hexagonal DyCuSn (space group P6_3mc, no. 186), free carriers (electrons)
functional: r2SCAN + spin-orbit coupling
remark: The undoped crystal's own electrons and holes change the coefficient by 10 μV/K or more up to 10²¹ per cm³ at 300 K, up to 10²¹ at 600 K and up to 10²¹ at 900 K, and the second set's often at heavier doping and lower temperature too. Those values hang on the overlap, and on giving electrons and holes the same relaxation time. r2SCAN can close a real gap. In the DFT code and without spin-orbit coupling, HSE06 gives these bands no gap
max. power factor/τ (T = 300 K): 1.9 ×10¹⁰ W/(m K² s)
max. power factor/τ (T = 600 K): 7.5 ×10¹⁰ W/(m K² s)
max. power factor/τ (T = 900 K): 14 ×10¹⁰ W/(m K² s)

orthorhombic BaLaCuS3 (space group Pnma, no. 62), p-type conduction
functional: r2SCAN + spin-orbit coupling
remark: The undoped crystal's own electrons and holes change the coefficient by 10 μV/K or more up to 10¹⁸ per cm³ at 900 K, and the second set's often at heavier doping and lower temperature too. Those values hang on the gap, and on giving electrons and holes the same relaxation time. r2SCAN usually makes a gap too narrow
max. power factor/τ (T = 300 K): 9.0 ×10¹⁰ W/(m K² s)
max. power factor/τ (T = 600 K): 19 ×10¹⁰ W/(m K² s)
max. power factor/τ (T = 900 K): 26 ×10¹⁰ W/(m K² s)

rhombohedral Sc2(SO4)3 (space group R-3c, no. 167), free carriers (electrons)
functional: r2SCAN + spin-orbit coupling
remark: The electrons are so heavy that they may hop rather than move in bands, which the calculation assumes
max. power factor/τ (T = 300 K): 4.0 ×10¹⁰ W/(m K² s)
max. power factor/τ (T = 600 K): 5.9 ×10¹⁰ W/(m K² s)
max. power factor/τ (T = 900 K): 6.3 ×10¹⁰ W/(m K² s)

hexagonal WSe2 (space group P-6m2, no. 187), p-type conduction
functional: r2SCAN + spin-orbit coupling
remark: The undoped crystal's own electrons and holes change the coefficient by 10 μV/K or more up to 10¹⁸ per cm³ at 900 K, and the second set's often at heavier doping and lower temperature too. Those values hang on the gap, and on giving electrons and holes the same relaxation time. r2SCAN usually makes a gap too narrow. HSE06 gives these bands a gap of 1.42 eV
maximum PF/τ at room temperature with a Seebeck coefficient of at least 100 μV/K in magnitude: 9.5 ×10¹⁰ W/(m K² s)

monoclinic SiTeS (space group P2_1/c, no. 14), p-type conduction
functional: r2SCAN + spin-orbit coupling
max. power factor/τ (T = 300 K): 13 ×10¹⁰ W/(m K² s)
max. power factor/τ (T = 600 K): 19 ×10¹⁰ W/(m K² s)
max. power factor/τ (T = 900 K): 22 ×10¹⁰ W/(m K² s)

Sn(BF4)2 (space group C2/m), electrons
functional: HSE06 + spin-orbit coupling
max. power factor/τ (T = 300 K): 4.5 ×10¹⁰ W/(m K² s)
max. power factor/τ (T = 600 K): 11 ×10¹⁰ W/(m K² s)
max. power factor/τ (T = 900 K): 16 ×10¹⁰ W/(m K² s)

Sr2MgP2 (space group Cmc21), electrons
functional: r2SCAN + spin-orbit coupling
maximum PF/τ at room temperature with a Seebeck coefficient of at least 100 μV/K in magnitude: 3.7 ×10¹⁰ W/(m K² s)
maximum PF/τ at 600 K with a Seebeck coefficient of at least 100 μV/K in magnitude: 15 ×10¹⁰ W/(m K² s)

BaSn2 (space group P-3m1), electrons
functional: HSE06 + spin-orbit coupling
maximum PF/τ at room temperature with a Seebeck coefficient of at least 100 μV/K in magnitude: 13 ×10¹⁰ W/(m K² s)

orthorhombic Ag2GeSe2S (space group Cmc2_1, no. 36), free carriers (electrons)
functional: r2SCAN + spin-orbit coupling
remark: The undoped crystal's own electrons and holes change the coefficient by 10 μV/K or more up to 10¹⁸ per cm³ at 900 K, and the second set's often at heavier doping and lower temperature too. Those values hang on the gap, and on giving electrons and holes the same relaxation time. r2SCAN usually makes a gap too narrow. HSE06 gives these bands a gap of 1.05 eV
max. power factor/τ (T = 300 K): 1.4 ×10¹⁰ W/(m K² s)
max. power factor/τ (T = 600 K): 3.7 ×10¹⁰ W/(m K² s)
max. power factor/τ (T = 900 K): 6.5 ×10¹⁰ W/(m K² s)

orthorhombic TiRuSi (space group Pnma, no. 62), free carriers (electrons)
functional: r2SCAN + spin-orbit coupling
remark: The undoped crystal's own electrons and holes change the coefficient by 10 μV/K or more up to 10²¹ per cm³ at 300 K, up to 10²¹ at 600 K and up to 10²¹ at 900 K, and the second set's often at heavier doping and lower temperature too. Those values hang on the overlap, and on giving electrons and holes the same relaxation time. HSE06 gives these bands no gap
max. power factor/τ (T = 300 K): 6.0 ×10¹⁰ W/(m K² s)
max. power factor/τ (T = 600 K): 15 ×10¹⁰ W/(m K² s)
max. power factor/τ (T = 900 K): 12 ×10¹⁰ W/(m K² s)

tetragonal AgMg2AlTe4 (space group I-42m, no. 121), p-type conduction
functional: r2SCAN + spin-orbit coupling
max. power factor/τ (T = 300 K): 8.1 ×10¹⁰ W/(m K² s)
max. power factor/τ (T = 600 K): 21 ×10¹⁰ W/(m K² s)
max. power factor/τ (T = 900 K): 30 ×10¹⁰ W/(m K² s)

monoclinic Cs3HSe2O8 (space group C2/m, no. 12), free carriers (electrons)
functional: HSE06 + spin-orbit coupling
max. power factor/τ (T = 300 K): 2.9 ×10¹⁰ W/(m K² s)
max. power factor/τ (T = 600 K): 8.0 ×10¹⁰ W/(m K² s)
max. power factor/τ (T = 900 K): 14 ×10¹⁰ W/(m K² s)

orthorhombic BaBe2Si2O7 (space group Pmn2_1, no. 31), free carriers (electrons)
functional: HSE06 + spin-orbit coupling
max. power factor/τ (T = 300 K): 2.7 ×10¹⁰ W/(m K² s)
max. power factor/τ (T = 600 K): 7.6 ×10¹⁰ W/(m K² s)
max. power factor/τ (T = 900 K): 14 ×10¹⁰ W/(m K² s)

monoclinic La3Y13O24 (space group C2, no. 5), p-type conduction
functional: HSE06 + spin-orbit coupling
max. power factor/τ (T = 300 K): 6.2 ×10¹⁰ W/(m K² s)
max. power factor/τ (T = 600 K): 7.2 ×10¹⁰ W/(m K² s)
max. power factor/τ (T = 900 K): 8.1 ×10¹⁰ W/(m K² s)

tetragonal CuIn2AsTe2 (space group I-4m2, no. 119), p-type conduction
functional: HSE06 + spin-orbit coupling
max. power factor/τ (T = 600 K): 15 ×10¹⁰ W/(m K² s)
max. power factor/τ (T = 900 K): 28 ×10¹⁰ W/(m K² s)

monoclinic ErCl3 (space group C2/m, no. 12), free carriers (electrons)
functional: hybrid DFT (HSE06)
max. power factor/τ (T = 300 K): 15 ×10¹⁰ W/(m K² s)
max. power factor/τ (T = 600 K): 33 ×10¹⁰ W/(m K² s)
max. power factor/τ (T = 900 K): 45 ×10¹⁰ W/(m K² s)

triclinic C6H6KNaO7 (space group P-1, no. 2), free carriers (electrons)
functional: HSE06 + spin-orbit coupling
remark: The electrons are so heavy that they may hop rather than move in bands, which the calculation assumes
max. power factor/τ (T = 300 K): 3.6 ×10¹⁰ W/(m K² s)
max. power factor/τ (T = 600 K): 4.3 ×10¹⁰ W/(m K² s)
max. power factor/τ (T = 900 K): 5.1 ×10¹⁰ W/(m K² s)

orthorhombic Rb3IO5 (space group Cmcm, no. 63), p-type conduction
functional: HSE06 + spin-orbit coupling
remark: The holes are so heavy that they may hop rather than move in bands, which the calculation assumes
max. power factor/τ (T = 300 K): 5.1 ×10¹⁰ W/(m K² s)
max. power factor/τ (T = 600 K): 5.6 ×10¹⁰ W/(m K² s)
max. power factor/τ (T = 900 K): 5.1 ×10¹⁰ W/(m K² s)

monoclinic Ca4YO(BO3)3 (space group Cm, no. 8), p-type conduction
functional: r2SCAN + spin-orbit coupling
max. power factor/τ (T = 300 K): 8.8 ×10¹⁰ W/(m K² s)
max. power factor/τ (T = 600 K): 9.5 ×10¹⁰ W/(m K² s)
max. power factor/τ (T = 900 K): 9.0 ×10¹⁰ W/(m K² s)

YAsS (space group Pnma), holes
functional: HSE06 + spin-orbit coupling
maximum PF/τ at room temperature with a Seebeck coefficient of at least 100 μV/K in magnitude: 7.0 ×10¹⁰ W/(m K² s)

orthorhombic GeTe (space group Pnma, no. 62), p-type conduction
functional: r2SCAN + spin-orbit coupling
remark: The undoped crystal's own electrons and holes change the coefficient by 10 μV/K or more up to 10¹⁹ per cm³ at 600 K and up to 10²⁰ at 900 K, and the second set's often at heavier doping and lower temperature too. Those values, of which some even have their sign reversed, hang on the gap, and on giving electrons and holes the same relaxation time. r2SCAN usually makes a gap too narrow. HSE06 gives these bands a gap of 0.48 eV
max. power factor/τ (T = 300 K): 6.4 ×10¹⁰ W/(m K² s)
max. power factor/τ (T = 600 K): 20 ×10¹⁰ W/(m K² s)
max. power factor/τ (T = 900 K): 36 ×10¹⁰ W/(m K² s)

tetragonal LiSi2B (space group P4_2/nmc, no. 137), p-type conduction
functional: r2SCAN + spin-orbit coupling
maximum PF/τ at room temperature with a Seebeck coefficient of at least 100 μV/K in magnitude: 2.1 ×10¹⁰ W/(m K² s)

Hf(SO4)2 (space group Pnma), holes
functional: r2SCAN + spin-orbit coupling
remark: The holes are so heavy that they may hop rather than move in bands, which the calculation assumes
max. power factor/τ (T = 300 K): 8.5 ×10¹⁰ W/(m K² s)
max. power factor/τ (T = 600 K): 10 ×10¹⁰ W/(m K² s)

AlNbO4 (space group P2/c), electrons
functional: HSE06 + spin-orbit coupling
max. power factor/τ (T = 300 K): 12 ×10¹⁰ W/(m K² s)
max. power factor/τ (T = 600 K): 32 ×10¹⁰ W/(m K² s)
max. power factor/τ (T = 900 K): 40 ×10¹⁰ W/(m K² s)